First-principles data

DFT-r2SCAN predicts that CsBiCr2O8 (space group C2/m, no. 12) has a mean electron mass of 1.40 m_e.